When triclinic Bi14 Cr1 O24 [P1] is calculated with r²SCAN, the electron density of states mass is 17 m_e, the effective density of conduction states at 300 K is 1.8e+21 per cm³, the distance to the next conduction band is 0.01 eV, the hole mass is 6.5 m_e, the hole density of states mass is 8.3 m_e and the effective density of valence states at 300 K is 6e+20 per cm³.